DFT results

We ran LDA on NbMo2AlC2 [P63/mmc] and found that its D(E) averaged from about 0.4 eV below to about 0.4 eV above E_F is 0.528 states/eV per atom.

We ran BEEF-vdW on Ti2Pd2Au2InAl [P-4m2] and found that its D(E) averaged from about 0.4 eV below to about 0.4 eV above E_F is 0.623 states/eV per atom.